Computed values

1. ZnTiMg (P4/nmm): PBEsol+DMFT electronic heat capacity coefficient γ 5.478 mJ/(mol K²)
2. Au₅Co₂Si (Pbam): PBEsol+DMFT electronic heat capacity coefficient γ 42.608 mJ/(mol K²)
3. IrFe₃ (P6₃/mmc), (0001) in-plane biaxial strain of +3%: PBEsol+DMFT electronic heat capacity coefficient γ 19.316 mJ/(mol K²)
4. Rh3Cu2Ag2 (I4/mmm): PBEsol+DMFT electronic heat capacity coefficient γ 20.811 mJ/(mol K²)
5. CrCo3S4 (P-43m), +1% biaxial strain in the (001) plane: PBEsol+DMFT electronic heat capacity coefficient γ 21.472 mJ/(mol K²)
6. VB3 (R-3m): PBEsol+DMFT electronic heat capacity coefficient γ 3.736 mJ/(mol K²)
7. Bi₄Co₂YLa (P4mm), m/n superlattice, m = 1, n = 1: PBEsol+DMFT electronic heat capacity coefficient γ 53.008 mJ/(mol K²)
8. Ni₄Rh (I4/mmm): PBEsol+DMFT electronic heat capacity coefficient γ 59.45 mJ/(mol K²)
9. Rh5Ni (P4/mmm), -1% uniaxial strain along [001]: PBEsol+DMFT electronic heat capacity coefficient γ 27.336 mJ/(mol K²)
10. NiIrMo₂Ge₂(001) surface (P4̄m2), 18.9 Å thick film: PBEsol+DMFT electronic heat capacity coefficient γ 31.062 mJ/(mol K²)
11. Al₃Co(112̄0) surface (P3̄m1), 8.4 Å thick film: PBEsol+DMFT electronic heat capacity coefficient γ 16.616 mJ/(mol K²)
12. Co₂Ge (Pnma), under uniaxial strain of +1.6% in the [010] direction: PBEsol+DMFT electronic heat capacity coefficient γ 19.929 mJ/(mol K²)
13. Al₅Ni₂Lu (Immm): PBEsol+DMFT electronic heat capacity coefficient γ 5.560 mJ/(mol K²)
14. CoLaSb (I4₁md): PBEsol+DMFT electronic heat capacity coefficient γ 15.105 mJ/(mol K²)
15. AlRh₂Sc₃(110) surface (P4/mmm), 4.6 Å thick film: PBEsol+DMFT electronic heat capacity coefficient γ 8.436 mJ/(mol K²)
16. NbHfSe₄ (P2/m): PBEsol+DMFT electronic heat capacity coefficient γ 6.924 mJ/(mol K²)
17. AlMn₂B₂ MAB phase (Cmmm), +3% biaxial strain in (001), no Poisson relaxation: PBEsol+DMFT electronic heat capacity coefficient γ 22.355 mJ/(mol K²)
18. Ca2NiP (Amm2): PBEsol+DMFT electronic heat capacity coefficient γ 7.312 mJ/(mol K²)
19. V5Se4 (I4/m), at 8 GPa: PBEsol+DMFT electronic heat capacity coefficient γ 20.214 mJ/(mol K²)
20. Heusler AlCo₂Nb (Fm3̄m), (001) in-plane biaxial strain of -0.8%: PBEsol+DMFT electronic heat capacity coefficient γ 27.932 mJ/(mol K²)
21. Ru₄Sr₂Ge₂AsP (Amm2): PBEsol+DMFT electronic heat capacity coefficient γ 10.59 mJ/(mol K²)
22. CuPt₂Co₃ (C2/m), (001) in-plane biaxial strain of -0.75%: PBEsol+DMFT electronic heat capacity coefficient γ 120.48 mJ/(mol K²)
23. Pt₂VS₆ (C2/m): PBEsol+DMFT electronic heat capacity coefficient γ 37.260 mJ/(mol K²)
24. V₃Ta₃Si₂Ge (P6̄): PBEsol+DMFT electronic heat capacity coefficient γ 45.369 mJ/(mol K²)